Calculated properties

Task: estimate the AK13 result for monoclinic Mg₂PbZnTe₄ [Pm] (remark: doubtful).
Answer: harmonic mean of the directional hole effective masses 0.532 m₀

Q: What does optB88-vdW give for orthorhombic PbZrO₃ [Amm2]?
A: The harmonic mean of the directional hole effective masses is 0.614 m₀.

Q: What does r2SCAN give for cubic Fr₂TeCl₆ [Fm3̄m]?
A: The harmonic mean of the directional hole effective masses is 2.441 m₀ and the median optical excitation energy is 7.275 eV.

Task: estimate the WC result for monoclinic AuSb₃O₆ [P2/m] (P = 15 GPa).
Answer: harmonic mean of the directional hole effective masses 1.899 m₀

Task: estimate the LDA result for triclinic MgGa₂SeSTe₂ [P1].
Answer: harmonic mean of the directional hole effective masses 0.256 m₀ and mixing enthalpy with respect to C2 MgGa₂S₂Te₂ and C2 MgGa₂Se₂Te₂ 0.665 meV per atom

Task: estimate the LDA result for tetragonal BeCd₂STe₂ [I4̄m2].
Answer: harmonic mean of the directional hole effective masses 0.232 m₀, Voigt–Reuss–Hill shear modulus 22.84 GPa, modulus of elasticity (Hill average) 60.64 GPa, C11 93.29 GPa and C12 30.46 GPa

Task: estimate the WC result for tetragonal Li₂NaAuO [P4/mmm].
Answer: harmonic mean of the directional hole effective masses 0.344 m₀

Task: estimate the PBEsol result for monoclinic Sr₂AuAsO₆ [C2/m] ((010) in-plane biaxial strain of -0.75%).
Answer: harmonic mean of the directional hole effective masses 2.829 m₀, energy relative to the unstrained structure 1.107 meV per atom and direction-averaged in-plane stress σip (positive for tension) -1.565 GPa

Q: What does r2SCAN give for monoclinic HfGa₂F₈ [C2/m]?
A: The harmonic mean of the directional hole effective masses is 1.788 m₀.

Q: What does r²SCAN+rVV10 give for monoclinic Al₂Te₂S₃ [C2/m] (using the Ga₂Te₂S₃ cell parameters)?
A: The harmonic mean of the directional hole effective masses is 0.251 m₀.

Q: What does PBEsol give for orthorhombic CdHgZnTe₃ [Imm2] (remark: doubtful: the gap is so narrow that the bands may be inverted)?
A: The harmonic mean of the directional hole effective masses is 0.059 m₀.

Task: estimate the PBEsol result for monoclinic K₂NaTlI₄ [P2/m].
Answer: harmonic mean of the directional hole effective masses 1.233 m₀, Voigt–Reuss–Hill shear modulus 6.72 GPa, modulus of elasticity (Hill average) 17.48 GPa, polycrystalline Poisson's ratio ν (Hill average) 0.300 and polycrystalline longitudinal sound velocity 2.367 km/s

Q: What does MS2 give for rhombohedral KLiNb₂O₆ [R3]?
A: The harmonic mean of the directional hole effective masses is 1.771 m₀.

Q: What does HSE06 give for orthorhombic Hf₃GeO₈ [Cmmm] (remark: doubtful)?
A: The harmonic mean of the directional hole effective masses is 0.885 m₀.

Q: What does HLE16 give for Ba2AgLiTe2F2 [P-4m2]?
A: The harmonic mean of the directional hole effective masses is 0.849 m₀.

Task: estimate the PBEsol result for orthorhombic Na₂FeC₅N₆H₄O₃ [Pnnm] ((001) in-plane biaxial strain of -2%) (remark: doubtful).
Answer: harmonic mean of the directional hole effective masses 5.278 m₀

Task: estimate the PBEsol result for orthorhombic LuScTa₂N₄O₂ [Fmm2].
Answer: harmonic mean of the directional hole effective masses 0.340 m₀ and median optical excitation energy 4.321 eV

Task: estimate the rev-vdW-DF2 result for monoclinic Na₂InNiF₈ [P2/m] (remark: doubtful).
Answer: harmonic mean of the directional hole effective masses 6.044 m₀

Task: estimate the LDA result for Na2UO4 [Pbam] (+3% shear strain between [010] and [100]).
Answer: harmonic mean of the directional hole effective masses 3.539 m₀, energy relative to the unstrained structure 1.094 meV per atom and shear stress σs 0.899 GPa

Q: What does EV93 give for trigonal SnPt₂S₃Se₃ [P3m1]?
A: The harmonic mean of the directional hole effective masses is 1.745 m₀.

Q: What does GLLB-SC give for cubic KTaO₃ (remark: doubtful)?
A: The harmonic mean of the directional hole effective masses is 1.715 m₀.

Q: What does r2SCAN give for monoclinic Na₂GeN₂ [C2/m] (remark: doubtful)?
A: The harmonic mean of the directional hole effective masses is 1.735 m₀.

Task: estimate the PBEsol result for trigonal Mg₄Cd₄S₇Se [P3m1] (using the Mg₄Zn₄S₇Se cell parameters).
Answer: harmonic mean of the directional hole effective masses 0.566 m₀

Q: What does rMGGAC give for rhombohedral CsNa₂Sb [R3̄m]?
A: The harmonic mean of the directional hole effective masses is 0.454 m₀.